DFT results

Crystal	Space group	Functional	Remark	Result
Mg2MoO5	I4/mmm	r²SCAN	-	unit-cell volume 465.3 Å³; number of atoms in the cell 32
Si2N2O (disilicon dinitride oxide)	Cmc2_1	MACE-MPA-0 (machine-learned potential)	-	volume of the conventional unit cell 243.9 Å³; number of atoms in the cell 20; volume per atom 12.20 Å³
CdNa2Se2	P2/m	r2SCAN+rVV10	-	volume of the conventional unit cell (Z = 2) 248.6 Å³; volume per atom 24.86 Å³
AuFe2Ni3	P4/mmm	r²SCAN	doubtful: it relaxed to a cell whose proportions differ from the given one's by over 8%	cell volume (Z = 1) 74.02 Å³; volume per atom 12.34 Å³